DFT results

Q: What does SOGGA11 give for O4SiW (I-4m2, tetragonal) (remark: doubtful: the cell and its end members may not have kept one structure)?
A: The energy of mixing ΔE_mix (reference states: WO2 and SiO2, both in space group I41/amd) is 290.6 meV per atom.